{"compound": "aluminum antimonate", "space_group": "P2/c", "system": "with the lattice vectors of AlVO₄", "method": "DD-RSH-CAM+SOC", "calculated energy gap [eV]": 7.18}
{"compound": "ordered AlSb₀.₅P₀.₅", "space_group": "I-42d", "method": "HSE06+D3", "calculated energy gap [eV]": 1.74}
{"compound": "C17H13BF2N2O", "space_group": "P-1", "method": "HSE06", "calculated energy gap [eV]": 2.48}
{"compound": "strontium lanthanum platinum arsenide (SrLaPt₂As₂)", "space_group": "P-3m1", "system": "(11-20) slab, slab thickness = 4.3 Å", "method": "AM05", "calculated energy gap [eV]": 0.00}
{"compound": "tantalum tungsten molybdenum arsenide (TaWMo₂As₄)", "space_group": "Amm2", "system": "with the lattice vectors of TaWMo₂P₄", "method": "optPBE-vdW", "calculated energy gap [eV]": 0.00}
{"compound": "ordered In₀.₅Al₀.₅I₂", "space_group": "P2₁/m", "method": "HSE06", "calculated energy gap [eV]": 3.45}
{"compound": "Zn₂Ba₂As₂O", "space_group": "I4/mmm", "method": "LDA", "calculated energy gap [eV]": 0.00}
{"compound": "Pb₂CGe", "space_group": "P3m1", "method": "LDA", "calculated energy gap [eV]": 0.00}